DFT results

| formula | space group | system | functional | remark | result |
|---|---|---|---|---|---|
| messelite Ca$_2$Fe(PO$_4$)$_2$·2H$_2$O | - | - | HSE06 | - | max. abs. magnetic moment per Fe atom (within atomic spheres) 3.53 Bohr magnetons |
| Pd$_2$LaSi | R$\bar{3}$m | - | PET-OMAD-S (machine-learned potential) | without LO-TO splitting | highest optical phonon frequency at Γ 296 1/cm |
| Mo$_2$C | Pnnm | - | r2SCAN | - | single-crystal elastic constant C11 487 GPa; single-crystal elastic constant C12 237 GPa; single-crystal elastic constant C13 216 GPa; single-crystal elastic constant C22 511 GPa; single-crystal elastic constant C23 175 GPa; single-crystal elastic constant C33 512 GPa |
| Pt$_7$Ca$_{10}$Ge$_3$ | P6$_3$/mcm | - | r2SCAN | - | K$_0$ 73 GPa |
| Al$_2$Ir$_3$Fe | P4/mmm | - | r²SCAN + spin-orbit coupling | - | magnetocrystalline anisotropy energy per unit volume 2.32 MJ/m³; magnetic anisotropy energy (MAE) 1.2 meV per magnetic atom; magnetic anisotropy field H$_K$ 9.3 T; hardness parameter κ 2.72; theoretical limit of the magnetic energy product (BH)_max 79 kJ/m³; magnetic polarization J (spin only) 0.63 T |
| Bi$_2$Se$_2$S | Pnma | nickel-for-bismuth substitution, site 4c at 0.01 0.25 0.17 | r²SCAN+rVV10 with HSE06 band edges | further charges may be stable | (−/3+) transition level above the valence band 0.57 eV; (−/3+) transition level below the conduction band 0.97 eV; (2−/−) double acceptor level above the valence band 1.08 eV; (2−/−) double acceptor level below the conduction band 0.46 eV |
| Ca3Ga4Ge4 | Immm | - | r2SCAN | - | calcium 3d density of states at the Fermi energy per eV per calcium atom 0.19; gallium 4s density of states at the Fermi energy per eV per gallium atom 0.13; gallium 4p density of states at the Fermi energy per eV per gallium atom 0.21; germanium 4s density of states at the Fermi energy per eV per germanium atom 0.062; germanium 4p density of states at the Fermi energy per eV per germanium atom 0.20 |
| SiP$_2$O$_7$ | P6$_3$/m | nitrogen-for-oxygen substitution, site 2c at 1/3 2/3 0.25 | r²SCAN with HSE06 band edges | - | 0–0 transition energy for electron capture starting from charge state 0 5.64 eV; Franck–Condon relaxation energy on electron trapping by the 0 charge state 1.52 eV; average vibrational quantum for electron capture by a centre of charge 0 104 meV; classical electron capture barrier ΔE$_b$ (initial charge 0) 2.77 eV; E$_{em}$ (radiative e⁻ capture, initial charge 0) 4.11 eV; emission linewidth at room temperature for electron capture by the 0 charge state 0.95 eV |
| Pu$_2$LaN$_4$ | Cmc2$_1$ | - | HSE06 | - | theoretical direct gap E$_g$^dir 1.08 eV |
| HfPt$_2$Si | Cmcm | (1 1 2) surface plane | r2SCAN | - | E$_{ads}$(O) from r2SCAN -1.34 eV; E$_{ads}$(C) from r2SCAN 2.82 eV; carbon adsorption energy minus oxygen adsorption energy with the r2SCAN meta-GGA functional 4.158 eV |
| Ba2AlSbAs | P21/m | - | r²SCAN+rVV10 | - | absorptive part of the interband relative permittivity at 3 eV 9.5; absorptive part of the interband relative permittivity at 5 eV 7.7 |
| Ni$_2$NaO$_4$ | P2/m | - | r2SCAN | - | E$_f$ -1.25 eV per atom |
| In$_2$Cu$_2$SeS$_3$ | C2 | missing copper atom | HSE06 | - | (−/0) acceptor level above the valence band 0.05 eV; (−/0) acceptor level below the conduction band 1.04 eV |
| Cs$_5$As$_2$Cl$_2$ | Cmce | - | r²SCAN+rVV10 | - | first-neighbor distance r(As–As) 2.40 angstrom; Cs–Cl nearest-neighbor distance 3.44 angstrom |
| OsCeSi$_3$ | I4mm | 189Os Mössbauer spectrum | r2SCAN | - | Os Mössbauer isomer shift with respect to the ¹⁸⁹Ir source -0.48 mm/s |
| cubic perovskite RuBaO$_3$ | Pm$\bar{3}$m | - | r2SCAN | - | volume-normalised absorption cross-section of a small spherical particle in water over 400–700 nm 9.6 μm²/μm³; volume-normalised absorption cross-section of a small spherical particle in water over 700–1350 nm 29 μm²/μm³ |